DFT results

compound, symmetry, method, remark, total magnetic moment per formula unit [μB]
Zr6In2N, Fm-3m, r2SCAN, the magnetic order is undecided, 1.0
YBO3, P212121, HSE06+D3, -, 0.00
Li2Ni2ZnGa3, Pn-3m, PBE, -, 0.00
HgCd2Te3, I-4m2, r2SCAN+rVV10, -, 0.00
Eu2STe, Pmc2_1, HLE17, another spin order may be lower, 14.0
Ni7Tm3B2, R-3m, PBE, 4f moments left out, 0.00
V6GaSi, Pm-3, AM05, -, 1.21
α-AlLiO2, R-3m, r2SCAN, -, 0.00
NaF3, C2/m, r2SCAN, -, 0.00
Ag3Cs3Sb2, R-3m, HSE06, -, 0.00
V3S2Se3Te, Cm, r2SCAN+D3(BJ), another spin order may be lower, 2.99
FeMn5Ge3, P6_3/mcm, r2SCAN, the magnetic order is undecided, 0.00
ZrCoZn, Imma, r2SCAN, -, 0.9
CoCu, P63/mmc, PBE, another spin order may be lower, 1.56
BaNi4InO7, F-43m, PBEsol, another spin order may be lower, 9.00
V16SnMg3O36, I4, r2SCAN+U, -, 0.00
CrAsP4, Pna2_1, PBE, another spin order may be lower, 0.68
CaPt2Zn2, I4/mmm, r2SCAN, -, 0.00
Sn5As6, P-3m1, r2SCAN, -, 0.00
Mo2Ir2PtB5, Amm2, r2SCAN, -, 0.00
Al2MgSiO6, Cmcm, r2SCAN, -, 0.00
LaAgTe2, P21/c, r2SCAN, -, 0.00
GdNi4Sn, Cmmm, PBEsol, another spin order may be lower, 7.09
CoCdO2, Cmmm, PBEsol, -, 0.00